DFT results

According to DFT-HSE06, chalcopyrite zinc germanium diarsenide has a unit cell volume of 363.6 Å³ and a number of formula units Z of 4. According to DFT-HSE06, CuRuMoW [#25] has a unit-cell volume of 56.22 Å³ and a number of formula units Z of 1.